Simulation summary

## Co3Ga6Ni2Ru (space group I4mm)
TM results
remark: another spin order may be lower
total magnetic moment per formula unit: 0.73 μB

## AuCu3Fe4O8 (space group R-3m)
PBE0 results
magnetic moment: 20.0 μB per formula unit

## CoGa2Ni5 (space group I4/mmm)
GGA-PBEsol results
remark: another spin order may be lower
M_tot: 2.68 μB per formula unit

## BiRu2O7 (space group I212121)
r²SCAN results
M_tot: 0.00 μB per formula unit

## AlGaO6Te (space group P42nm)
HSE results
net moment m per formula unit: 0.00 μB

## Ba2FO3Tl (space group P4/nmm)
r²SCAN results
total spin moment: 0.00 μB/formula unit

## Cl4KMn (space group P21/c)
r2SCAN+U+rVV10 results
total spin moment: 4.00 μB per formula unit

## ClGdH2O2 (space group P21/m)
r²SCAN results
magnetic moment per formula unit: 0.00 μB

## Cl2I2MnPb (space group P2/m)
r²SCAN results
remark: another spin order may be lower
M_tot: 5.00 μB per formula unit

## Re9Ir (space group Amm2)
r²SCAN results
net magnetic moment: 0.00 μB per formula unit

## GaIn2P3 (space group I-4m2)
r²SCAN results
net moment per formula unit: 0.00 μB

## Ga2MoO8Sb (space group Cmmm)
r²SCAN results
remark: not the ground state
net moment: 1.00 μB/formula unit

## YV6W (space group P21/m)
r²SCAN results
remark: the magnetic order is undecided
total spin moment per formula unit: 1.24 μB

## Cu2O4Y (space group C2/c)
r²SCAN results
total magnetic moment: 0.00 μB per formula unit

## Cl6RuZn (space group C2/m)
r2SCAN+rVV10 results
magnetic moment: 0.00 μB per formula unit

## Ga2AlN3 (space group Cmc21)
rev-vdW-DF2 results
total magnetic moment per formula unit: 0.00 μB

## AcCoNi2 (space group R-3m)
r²SCAN results
M_tot: 0.00 μB per formula unit

## AgTeSe (space group P2/c)
r2SCAN+rVV10 results
net magnetic moment: 0.00 μB/formula unit

## K2In2SnO6 (space group C2/m)
r²SCAN results
total spin moment: 0.00 μB per formula unit

## MgZn2-type Ru2Y
r²SCAN results
magnetic moment: 0.00 μB/formula unit

## Fe9V2Zr (space group R-3m)
r²SCAN results
total spin moment per formula unit: 15.93 μB

## Sc2Ir2B (space group P4/mbm)
r²SCAN results
magnetic moment: 0.00 μB/formula unit

## GaGdPd (space group P-62m)
PBEsol+SOC results
remark: another spin order may be lower
total spin moment per formula unit: 7.07 μB

## C3Ta4 (space group R3m)
r²SCAN results
magnetic moment: 0.00 μB per formula unit